compound  space group  functional  result
NiAsP  P213  r2SCAN  unit cell volume (12 atoms) 175.2 Å³
NaCl-type TbN  -  PBE  unit cell volume 118.2 Å³; number of atoms in the cell 8; volume per atom 14.78 Å³